DFT results

r2SCAN+U+rVV10 gives CsBiMn2Br8 (space group R32) an energy above the convex hull of 114 meV per atom, a crystal density of 4.46 g/cm^3 and an energy of formation including the spin-orbit interaction of -1.129 eV per atom.
LC-ωPBE predicts that CsAu (space group Fm-3m) (remark: without LO-TO splitting) has a highest Γ-point phonon frequency of 48 cm⁻¹.
SevenNet-l3i5 (machine-learned potential) predicts that Fe4Pd3Ni (space group I4/mmm) has an atomic volume of 13 Å^3/atom.
r2SCAN meta-GGA predicts that a random solid solution of Ni0.5Ru0.5Si (space group P2_13) has a ΔE_mix of -52.9 meV per atom, a solid-solution interaction parameter W of -0.423 eV per shared site, a crystal density of 7.44 g/cm^3 and a volume expansion relative to Vegard's rule of 0.0 %.
r2SCAN+rVV10 predicts that NbIBr3 (space group Immm) has a theoretical energy gap of 1.1 eV.
r2SCAN meta-GGA gives BaSr2Zn3 (space group P4/mmm) a G-modulus of 17.5 GPa, an elastic modulus of 43.0 GPa, a negative ratio of transverse to axial strain of 0.23, a crystal density of 4.58 g/cm^3, a bulk modulus B of 26.3 GPa and an elastic anisotropy index Aᵁ of 0.12.
r2SCAN meta-GGA predicts that Ca4MgSn3 (space group I4/mcm) has a density of states at the Fermi level of 0.84 per eV per atom.
r2SCAN meta-GGA predicts that the ErMn2 (0001) surface (space group P6_3/mmc) (terminated by a half-occupied layer of Mn over Er) has a surface energy of 1.6 J/m2.